Computed values

Pd2Pt2Rh [C2/m, No. 12] | DFT-PBEsol | volume of the unit cell (Z = 2): 144.8 Å³
La2Li8Mg9 [R-3m, No. 166] | DFT-r2SCAN | unit cell volume (hexagonal axes): 1353 Å³ | number of formula units Z: 3
AgAu4Pd5 [P4/mmm, No. 123] | DFT-r2SCAN | cell volume (10 atoms): 161.3 Å³
N8Sb3Sc9 [P-3m1, No. 164] | DFT-PBEsol | volume of the conventional unit cell (20 atoms): 277.2 Å³
AlIrRuTi [P4mm, No. 99] | DFT-r2SCAN | cell volume V (Z = 1): 56.17 Å³ | volume per atom: 14.04 Å³
Ga2Na2Te3 [C2/m, No. 12] | DFT-r2SCAN | cell volume V: 840.0 Å³ | number of atoms in the cell: 28
D019 InTi3 | r2SCAN+rVV10 | cell volume V: 142.5 Å³ | number of formula units Z: 2
IrMn [Pmma, No. 51] | DFT-r2SCAN (remark: not the ground state; doubtful) | unit-cell volume (4 atoms): 49.35 Å³
Au5Y3 [P-62m, No. 189] | PET-OMat-S (machine-learned potential) | cell volume (8 atoms): 180.1 Å³ | volume per atom: 22.51 Å³
HgSc2Se4 [Fd-3m] | r2SCAN+rVV10 | unit cell volume (56 atoms): 1424 Å³
PdNiGe2 [Pmc21] | DFT-PBEsol | unit cell volume: 115.8 Å³ | number of atoms in the cell: 8
post-perovskite CaIrO3 | DFT-r2SCAN | unit cell volume: 227.8 Å³ | number of formula units Z: 4
AuBi2K5 [R-3m, No. 166] | MACE-MPA-0+D3(BJ) (machine-learned potential) | unit cell volume (hexagonal axes): 881.2 Å³ | number of formula units Z: 3
BiO5VZn [P21/c, No. 14] | DFT-r2SCAN | volume of the unit cell (Z = 4): 446.4 Å³
C2GeTaTiW [P63mc, No. 186] | DFT-r2SCAN | unit cell volume: 150.0 Å³ | number of formula units Z: 2
Ge5Si3 [R3m, No. 160] | DFT-r2SCAN | unit cell volume (hexagonal axes, 24 atoms): 521.6 Å³